Simulation summary

Li2 O6 Ti1 V2 [No. 2] by r2SCAN+U -> hole effective mass at 12° from the a axis 2.9 m_e, hole mass m<sub>h</sub> at 7 degrees from [111] 9.3 m_e, hole mass m<sub>h</sub> at 8 degrees from [1−11] 50 m_e
O2 Sr1 Zn1 [No. 62], dysprosium incorporated on the strontium sublattice by r2SCAN with HSE06 band edges (remark: 4f levels left out) -> trap level E<sub>t</sub> − E<sub>v</sub> (0/+) 3.82 eV, trap depth E<sub>c</sub> − E<sub>t</sub> (0/+) 0.03 eV
Ba3 F1 Sb2 [No. 63] by r2SCAN+rVV10 -> bandgap calculated with spin–orbit coupling (SOC) 0.00 eV
KNbO<sub>3</sub>/La<sub>0.5</sub>Bi<sub>0.5</sub>Al<sub>0.25</sub>In<sub>0.75</sub>O<sub>3</sub> heterojunction, strained to La<sub>0.5</sub>Bi<sub>0.5</sub>Al<sub>0.25</sub>In<sub>0.75</sub>O<sub>3</sub> (001) by a dielectric-dependent hybrid + SOC (remark: this method failed a lab check: barrier for electrons) -> conduction-band edge of La<sub>0.5</sub>Bi<sub>0.5</sub>Al<sub>0.25</sub>In<sub>0.75</sub>O<sub>3</sub> above that of KNbO<sub>3</sub> 1.585 eV
KAs4O6(N3) [P6/mmm], electrons by HSE06 + SOC -> peak relaxation-time-normalized power factor at 600 K 12 ×10¹⁰ W/(m K² s), peak relaxation-time-normalized power factor at 900 K 21 ×10¹⁰ W/(m K² s)
Sb<sub>2</sub>S<sub>3</sub> (100) deposited on trigonal Si<sub>3</sub>N<sub>4</sub> (10-10) by r2SCAN+rVV10 -> work of separation W<sub>sep</sub> 1.16 J m-2, shortest nearest-neighbor distance across the interface 2.05 angstrom, interfacial dipole energy -0.55 eV
K<sub>2</sub>MnF<sub>5</sub>·H<sub>2</sub>O [No. 11] by r2SCAN+U shifted to the HSE06 gap -> absorption threshold for vertical transitions at α = 1 μm⁻¹ 5.73 eV, calculated absorption onset energy minus bandgap 1.72 eV, absorption threshold for vertical transitions at α = 10 μm⁻¹ 6.93 eV, direct-transition absorption coefficient α(589 nm) 0.00 per μm, limiting efficiency of a 0.5-micrometre-thick solar cell based on the direct absorption spectrum 0.0 %
Ba2 O32 Ta15 [No. 148], absolute temperature 300 K by r²SCAN (remark: metallic, and in good metals electrons carry most of the heat; the lattice part leaves out scattering by electrons, so may be too high) -> a-axis lattice thermal conductivity of a single 100 nm grain 1.9 W m-1 K-1, grain-interior phonon thermal conductivity parallel to b at 100 nm grain size 1.9 W m-1 K-1, intragranular κ<sub>lat</sub> along the c axis (grain size 100 nm) 1.4 W m-1 K-1
Ga2 Ni5 Zn1 [No. 139] by r²SCAN -> per-atom electron population of the occupied Ga(4p) states 2.6, mean energy of the filled gallium 4p states measured from the Fermi level -4.64 eV
Co3 Si1 W2 [No. 194] by r²SCAN -> shear modulus μ 174 GPa, tensile modulus 441 GPa, Poisson's ratio (μ) 0.27, crystal density 13.4 g/cm^3, incompressibility K 315 GPa, elastic anisotropy index Aᵁ 0.06
Br4 Fe1 Li1 [No. 82], fixed LiFeCl<sub>4</sub> cell by r²SCAN (remark: without LO-TO splitting) -> top zone-centre optical mode 354 cm⁻¹
Cd2 F9 Mn1 Tl3 [No. 164] by r2SCAN+U -> largest sphere-integrated spin magnetic moment 4.24 μB